DFT results

| compound | symmetry | functional | result |
|---|---|---|---|
| Cmcm BaPd(010) on F-43m CdTe(110) | - | r2SCAN+rVV10 | minimum atom–atom distance between film and substrate 2.65 angstrom; dipole-induced potential shift at the interface -2.26 eV |
| K2SnS3 | P-1 | r2SCAN+rVV10 shifted to the HSE06 gap | long-wavelength index of refraction 2.01; electronic dielectric constant 4.05; optical constant n at 589 nm 2.10; Δn(λ → ∞) 0.125; optical birefringence at 589 nm 0.141; Abbe's number 16 |